Calculated properties

formula; space group; method; result
Sc₄NiAu₃; P4/mmm; r2SCAN; unit cell volume (Z = 1) 147.5 Å³
Zr₂Te; C2/m; r2SCAN; "unit cell volume 605.5 Å³; number of atoms in the cell 24; volume per atom 25.23 Å³"
ZrTa₃Nb₄N₈; P3m1; PBE; unit cell volume (Z = 1) 174.1 Å³
CsMoFeP₂; I-4m2; PET-OMat-S (machine-learned potential); unit cell volume (Z = 2) 230.5 Å³